* TaPt2 (Cmcm): r²SCAN mean Bader charge (Ta) 1.81 e, mean Bader charge (Pt) -0.90 e
* Rh$_{9}$WTi$_{2}$ (No. 123): r²SCAN mean Bader charge (Ti) 1.56 e, mean Bader charge (W) 1.15 e, mean Bader charge (Rh) -0.47 e
* PaPtFeO$_{6}$ (No. 163): r2SCAN+U mean Bader charge (Fe) 1.98 e, mean Bader charge (Pt) 1.55 e, mean Bader charge (Pa) 2.94 e, mean Bader charge (O) -1.08 e
* Cs3Sc3PaSe8 (R-3m): r2SCAN+rVV10 mean Bader charge (Cs) 0.79 e, mean Bader charge (Sc) 1.82 e, mean Bader charge (Pa) 2.09 e, mean Bader charge (Se) -1.24 e
* Al$_{5}$CuZr$_{2}$ (No. 55): r²SCAN mean Bader charge (Zr) 0.90 e, mean Bader charge (Cu) -0.96 e, mean Bader charge (Al) -0.17 e
* Au$_{3}$Ba$_{6}$IBr$_{2}$ (No. 12): r2SCAN+rVV10 mean Bader charge (Ba) 1.26 e, mean Bader charge (Au) -1.62 e, mean Bader charge (I) -0.88 e, mean Bader charge (Br) -0.90 e
* Tl2Pt5S6 (P21/c): r²SCAN mean Bader charge (Tl) 0.61 e, mean Bader charge (Pt) 0.21 e, mean Bader charge (S) -0.38 e
* CuRh$_{4}$Ni$_{5}$ (No. 12): r²SCAN mean Bader charge (Ni) 0.16 e, mean Bader charge (Rh) -0.23 e, mean Bader charge (Cu) 0.16 e
* FeYbLiF$_{6}$ (No. 2): r2SCAN+U mean Bader charge (Li) 0.92 e, mean Bader charge (Yb) 2.22 e, mean Bader charge (Fe) 1.75 e, mean Bader charge (F) -0.82 e
* Ca2Rh4PdSb3 (P-4m2): r²SCAN mean Bader charge (Ca) 1.44 e, mean Bader charge (Rh) -0.71 e, mean Bader charge (Pd) -0.39 e, mean Bader charge (Sb) 0.11 e
* Cu$_{2}$TeI$_{4}$ (No. 87): r2SCAN+rVV10 mean Bader charge (Cu) 0.40 e, mean Bader charge (Te) 0.36 e, mean Bader charge (I) -0.29 e
* Tb$_{2}$PrCs$_{3}$S$_{6}$ (No. 12): r2SCAN+rVV10 mean Bader charge (Cs) 0.79 e, mean Bader charge (Pr) 1.97 e, mean Bader charge (Tb) 1.97 e, mean Bader charge (S) -1.38 e
* Ni4IrZn3 (Pmma): r²SCAN mean Bader charge (Ni) -0.07 e, mean Bader charge (Ir) -0.70 e, mean Bader charge (Zn) 0.32 e
* SrMn$_{3}$B$_{4}$O$_{12}$ (No. 5): r2SCAN+U mean Bader charge (Sr) 1.66 e, mean Bader charge (Mn) 1.98 e, mean Bader charge (B) 2.42 e, mean Bader charge (O) -1.44 e
* AgHg2I (R3m): r2SCAN+rVV10 mean Bader charge (Ag) 0.30 e, mean Bader charge (Hg) 0.02 e, mean Bader charge (I) -0.35 e
* Pt$_{4}$SrGe$_{12}$ (No. 204): r²SCAN mean Bader charge (Sr) 1.43 e, mean Bader charge (Pt) -0.98 e, mean Bader charge (Ge) 0.21 e